DFT results

Within r2SCAN, Ga₂MgSr₂As₄ (C2/m, no. 12) is found to have a volume of the unit cell of 433.1 Å³ and a number of atoms in the cell of 18. Within r2SCAN+SOC, Al₃AgY₃Si₂ (P6̄2m, no. 189) is found to have a volume of the unit cell of 178.9 Å³, a number of formula units Z of 1 and a volume per atom of 19.87 Å³. SnTiSe₄ (P2/m, no. 10) was studied in LDA, where its volume of the unit cell equals 136.1 Å³, its number of formula units Z equals 1 and its volume per atom equals 22.69 Å³. AgNaSe (Pnma, no. 62) was studied in r2SCAN, where its volume of the unit cell equals 256.0 Å³ and its number of formula units Z equals 4. Zn₂Pt₂Rh₂NbTa (C222, no. 21) was studied in PBEsol, where its volume of the unit cell (16 atoms) equals 234.1 Å³. Within HSE06, CuNiRuTa (Pmmm, no. 47) is found to have a volume of the unit cell (4 atoms) of 52.65 Å³ and a volume per atom of 13.16 Å³. Within PBEsol, Co₅Ru (Cmmm, no. 65) is found to have a volume of the unit cell (Z = 2) of 129.3 Å³. Co₃V (P6₃/mmc, no. 194) was studied in PBEsol, where its volume of the unit cell equals 249.8 Å³ and its number of formula units Z equals 6.